DFT results

At the DFT (r2SCAN) level, the vacancy–Y complex (V(O)–Y(Ti)) in anatase (TiO₂) (remark: Y_Ti–v_O(+1) is lower with its parts further apart) shows a (2+/+) double donor level above the valence band of 0.08 eV.